Simulation summary

formula, symmetry, case, functional, result, observed
LaPtCu2, R3m, -, DFT-r2SCAN, width of the energy range where the principal components of Re ε differ in sign 0.00 eV; mean interband ε″ (800–2500 nm) 41, -
orthorhombic KNbO₃(010) covered by rhombohedral SrZrN₂(101̄4), -, -, r2SCAN+rVV10, interface separation energy 0.81 J/m²; minimum atom–atom distance between film and substrate 2.37 Å; dipole potential step across the interface -1.32 eV, -
Ba₂MgH₆, P3̄m1, -, r2SCAN+rVV10, bulk modulus B 42 GPa, -
Ti₃TaN₄, Pm3̄m, -, DFT-r2SCAN, phonon energy ħω below which 50% of the resistivity ρ(77 K) arises 17 meV, -
NaBeScTe3, Cmcm, -, r2SCAN+rVV10 shifted to the HSE06 gap, real part of the refractive index for E ∥ a at 589 nm 3.61; refractive index along the b axis at 589 nm 3.05; RI at 589 nm (along c) 3.41, -
Rb3Sc3ThTe8, R-3m, at 300 K, r2SCAN+rVV10, 3rd-order/2nd-order force ratio in percent for thermal displacements with classical statistics 21; percentage share of four-phonon interactions in the scattering of heat-conducting phonons 8; tunnelling contribution as a percentage of thermal conductivity 11, -
Co₂Al₅, P6₃/mmc, -, revPBE, ΔEf -0.44 eV/atom, formation enthalpy -294 kJ/mol (ε)
Ni₂IrSi, Fmmm, -, DFT-r2SCAN, 11 component of the elastic stiffness tensor in Voigt notation 374 GPa; 12 component of the elastic stiffness tensor in Voigt notation 201 GPa; 13 component of the elastic stiffness tensor in Voigt notation 187 GPa; 22 component of the elastic stiffness tensor in Voigt notation 386 GPa; 23 component of the elastic stiffness tensor in Voigt notation 201 GPa; 33 component of the elastic stiffness tensor in Voigt notation 366 GPa, -